{"compound": "HoRhIn", "space_group": "P-62m", "method": "DFT-r2SCAN", "NN Rh–In separation [angstrom]": 2.73, "NN Ho–Rh separation [angstrom]": 2.98}
{"compound": "layered perovskite MgRb₂F₄", "method": "DFT-r2SCAN", "formation enthalpy [eV atom⁻¹]": -3.37}
{"compound": "orthorhombic ThBi₂O₄F₂", "space_group": "Cmcm, No. 63", "method": "DFT-HSE06", "calculated bandgap energy [eV]": 3.66}
{"compound": "tetragonal Tc(CO)₃(OH)·H₂O", "space_group": "I4̄, No. 82", "method": "r2SCAN+rVV10", "average Bader charge of Tc [e]": 1.42, "average Bader charge of H [e]": 0.63, "average Bader charge of C [e]": 0.93, "average Bader charge of O [e]": -1.22}
{"compound": "tetragonal Rh₂TaHf₃", "space_group": "P4/mmm, No. 123", "method": "DFT-r2SCAN", "ρ × λ parallel to the c axis [10⁻¹⁶ Ω m²]": 46.42}
{"compound": "BaMo3O10", "space_group": "P21/c", "system": "electrons", "method": "r2SCAN + SOC", "Seebeck coefficient α for a doping density of 1e+18/cm³ at 900 K [μV/K]": -727, "Seebeck coefficient α for a doping density of 1e+19/cm³ at 900 K [μV/K]": -528, "Seebeck coefficient α for a doping density of 1e+20/cm³ at 900 K [μV/K]": -329, "Seebeck coefficient α for a doping density of 1e+21/cm³ at 900 K [μV/K]": -123}
{"compound": "orthorhombic HgCd₂S₂Se", "space_group": "Imm2, No. 44", "method": "DFT-PBEsol", "θ_D^el [K]": 186.1}
{"compound": "tetragonal YBaSb", "space_group": "P4/nmm, No. 129", "system": "on the lattice of BaCaSb", "method": "HSE12s+SOC", "average DOS within approximately ±0.2 eV of the Fermi level [states/eV per atom]": 1.185}
{"compound": "monoclinic MnCa₅Br₁₂", "space_group": "C2/m, No. 12", "method": "r2SCAN+U+rVV10", "m(Mn) [Bohr magnetons]": 4.59}
{"compound": "tetragonal TiMgCu₂S₄", "space_group": "I4̄2m, No. 121", "system": "F_S center, in the growth that favours it most", "method": "r2SCAN with HSE06 band edges", "remark": "further charges may be stable", "formation energy (E_F = E_g/2) [eV]": 1.52}
{"compound": "tetragonal KCs₄F₅", "space_group": "I4/m, No. 87", "method": "DFT-r2SCAN", "volume per atom [Å³/atom]": 25.5}
{"compound": "BaAg2GeSe4", "space_group": "I222", "system": "Ho on the Ag site", "method": "r2SCAN+rVV10 with HSE06 band edges", "remark": "further charges may be stable; 4f levels left out", "trap level E_t − E_v (+2/0) [eV]": 0.41, "trap depth E_c − E_t (+2/0) [eV]": 0.51}
{"compound": "tetragonal CuNa₃Br₄", "space_group": "I4̄2m, No. 121", "method": "r2SCAN+rVV10", "calculated smallest direct gap [eV]": 2.16}
{"compound": "cubic Zn₄B₆O₁₂Te", "space_group": "I4̄3m, No. 217", "method": "DFT-r2SCAN", "remark": "signs depend on the cell's orientation", "electronic term of the EO tensor element r41 [pm/V]": -0.30}
{"compound": "orthorhombic AlNi₂O₄", "space_group": "Imma, No. 74", "method": "r2SCAN+U", "remark": "has imaginary modes; without LO-TO splitting", "highest optical phonon frequency at Γ [1/cm]": 709}
{"compound": "tetragonal Al₂InRh₃", "space_group": "P4/mmm, No. 123", "method": "DFT-r2SCAN", "electric field gradient V_zz at In [×10²¹ V/m²]": -5.25, "In-site field-gradient asymmetry parameter": 0.00, "absolute value of the nuclear quadrupole coupling constant of indium [MHz]": 98.0, "In NQR frequency ν_NQR (highest line) [MHz]": 16.3, "electric field gradient V_zz at Al [×10²¹ V/m²]": -0.09, "Al-site field-gradient asymmetry parameter": 0.00}
{"compound": "cubic lutetium fluoride (LuF₃)", "space_group": "Pm3̄m, No. 221", "system": "neutral Luᵢ center, 32-atom cell", "method": "DFT-HSE06", "calculated width of the largest electronic gap close to E_F [eV]": 5.412, "calculated energy separation between the highest filled and lowest empty states [eV]": 1.189, "net spin magnetization integrated over the cell [Bohr magnetons]": 1}
{"compound": "hexagonal In₃Pt₂Ti₃", "space_group": "P6̄2m, No. 189", "method": "DFT-r2SCAN", "imaginary part of the interband dielectric function at 0.5 eV": 55, "imaginary part of the interband dielectric function at 0.75 eV": 60, "imaginary part of the interband dielectric function at 1 eV": 47, "imaginary part of the interband dielectric function at 1.25 eV": 40, "imaginary part of the interband dielectric function at 1.5 eV": 33, "imaginary part of the interband dielectric function at 2 eV": 24}
{"compound": "trigonal SnDyCsI₆", "space_group": "P312, No. 149", "method": "DFT-HSE06", "remark": "4f levels left out", "calculated bandgap energy [eV]": 3.45}
{"compound": "hexagonal cesium magnesium chloride (CsMgCl₃)", "space_group": "P6₃/mmc, No. 194", "system": "at 300 K", "method": "r2SCAN+rVV10", "phonon frequency at 50% of cumulative κ_lat (grain size 100 nm) [1/cm]": 113, "phonon frequency at 90% of cumulative κ_lat (grain size 100 nm) [1/cm]": 262}
{"compound": "orthorhombic bismuth tungstate (Bi₂WO₆)", "space_group": "Aea2, No. 41", "system": "(100) face, terminated by half a plane of O over O, Bi, W, Bi, O and 4 O, from the bulk band edges", "method": "DFT-HSE06", "valence band maximum below the vacuum level [eV]": 7.55}
{"compound": "monoclinic MoCaPb₂O₆", "space_group": "C2/m, No. 12", "method": "DFT-PBEsol", "isotropic aggregate V_S [km s⁻¹]": 2.197, "θ_D^el [K]": 305.5}
{"compound": "tetragonal BeCd₃Te₄", "space_group": "I4̄2m, No. 121", "system": "(102) face, terminated by Te over Cd₃BeTe₂, from the bulk band edges", "method": "DFT-HSE06", "conduction band minimum below the vacuum level [eV]": 3.65}
{"compound": "triclinic Pd₂HgRbF₈", "space_group": "P1̄, No. 2", "method": "DFT-r2SCAN", "volume per atom [Å³/atom]": 16.6}
{"compound": "GdZnAsO", "space_group": "P4/nmm", "method": "DFT-r2SCAN", "remark": "without scattering by spins", "r2SCAN phonon thermal conductivity in the a direction at 300 K from Boltzmann transport theory [W m⁻¹ K⁻¹]": 7.73, "κ_L along b at 300 K (r2SCAN, phonon BTE) [W m⁻¹ K⁻¹]": 7.73, "lattice thermal conductivity along [001] at 300 K obtained by solving the BTE with r2SCAN force constants [W m⁻¹ K⁻¹]": 2.76, "lattice contribution to the thermal conductivity at 300 K (directional average, single isotope per element, r2SCAN + BTE) [W m⁻¹ K⁻¹]": 6.13, "maximum directional lattice thermal conductivity at 300 K from the Boltzmann transport equation with r2SCAN [W m⁻¹ K⁻¹]": 7.73}
{"compound": "tetragonal Bi₃Pd₄MgBa₂", "space_group": "P4̄m2, No. 115", "method": "r2SCAN+rVV10", "absolute value of the nuclear quadrupole coupling constant of magnesium [MHz]": 6.05, "Mg NQR frequency ν_NQR (highest line) [MHz]": 1.81}
{"compound": "orthorhombic C₅H₉NO₂", "space_group": "P2₁2₁2₁, No. 19", "method": "r2SCAN+rVV10 shifted to the HSE06 gap", "refractive index along the a axis at 589 nm": 1.61, "n (E ∥ b, λ = 589 nm)": 1.66, "refractive index at 589 nm for light polarized along c": 1.58}
{"compound": "tetragonal potassium hexafluoroniobate (KNbF₆)", "space_group": "P4₂/mcm, No. 132", "method": "DFT-r2SCAN", "energy above hull (E_hull) [meV/atom]": 0.0, "atomisation energy per atom [eV atom⁻¹]": 4.97, "mass density [g/cc]": 3.05}
{"compound": "CsRbAuP", "space_group": "P21/m", "method": "r2SCAN+rVV10", "volume per atom [Å³/atom]": 32.1}
{"compound": "Mg4Au3Ge", "space_group": "P4/mmm", "method": "DFT-r2SCAN", "electronic density of states at the Fermi level N(E_F) [per eV per atom]": 0.28}
{"compound": "monoclinic Ti₃Hf₂C₄", "space_group": "C2/m, No. 12", "method": "DFT-r2SCAN", "imaginary part of the interband dielectric function at 3 eV": 15, "imaginary part of the interband dielectric function at 5 eV": 9.7}
{"compound": "orthorhombic CuIr₂Y₂", "space_group": "Immm, No. 71", "method": "DFT-r2SCAN", "shear modulus [GPa]": 41.3, "Young modulus [GPa]": 112, "Poisson ratio": 0.36, "mass density [g/cc]": 10.7, "B [GPa]": 131, "A^U": 0.47}